DFT results

We ran PET-OMAD-S (machine-learned potential) on WTiO5 (Pmn21, orthorhombic) and found that its unit-cell volume is 183.1 Å³, its number of formula units Z is 2 and its volume per atom is 13.08 Å³.
When Ce2ZrSe6 (P-3m1) is calculated with DFT (LDA), the unit-cell volume (Z = 1) is 218.9 Å³ and the volume per atom is 24.32 Å³.
When GaPtIrMg (F-43m, cubic) is calculated with DFT-PBE, the unit-cell volume (16 atoms) is 237.6 Å³.
We ran DFT-PBEsol on CoPtFeMn (P4mm, tetragonal) (remark: doubtful) and found that its unit-cell volume (Z = 1) is 49.68 Å³.
We ran DFT-r2SCAN on In2MgO4 (R3m, rhombohedral) and found that its unit-cell volume (hexagonal axes, Z = 3) is 272.6 Å³ and its volume per atom is 12.98 Å³.
When Ru4Zr3Mg (C2/m, monoclinic) is calculated with DFT-PBEsol, the unit-cell volume (Z = 2) is 260.9 Å³.
When Rh3GaFeCu3O9 (P3m1, trigonal) is calculated with r2SCAN+U+rVV10, the unit-cell volume is 192.4 Å³ and the number of formula units Z is 1.
We ran DFT-PBEsol on Pd2IrTiSi4 (Pm, monoclinic) and found that its unit-cell volume (8 atoms) is 112.8 Å³.
We ran EAM (force field) on Ag3Fe (Pm-3m, cubic) (remark: not the ground state) and found that its unit-cell volume (Z = 1) is 63.99 Å³.
We ran DFT-r2SCAN on Sr4I5F3 (P-62m, hexagonal) and found that its unit-cell volume is 356.4 Å³ and its number of atoms in the cell is 12.
We ran DFT-r2SCAN on Ir2FeV (P4/mmm, tetragonal) and found that its unit-cell volume (4 atoms) is 53.52 Å³.
When YSc2In2N5 (R3m) is calculated with PET-OMat-S (machine-learned potential), the unit-cell volume (hexagonal axes, 30 atoms) is 382.6 Å³.
We ran DFT-r2SCAN on Hf2ScO6 (P-62m, hexagonal) and found that its unit-cell volume is 87.39 Å³ and its number of formula units Z is 1.
We ran PET-OMAD-S (machine-learned potential) on Ga3BAs4 (P-43m, cubic) and found that its unit-cell volume (Z = 1) is 161.0 Å³ and its volume per atom is 20.13 Å³.
When FeO (C2/m, monoclinic) is calculated with DFT-HSE06, the unit-cell volume is 81.60 Å³ and the number of formula units Z is 4.
When Y2ScBiO6 (R3) is calculated with DFT-PBE, the unit-cell volume (hexagonal axes, 30 atoms) is 439.1 Å³.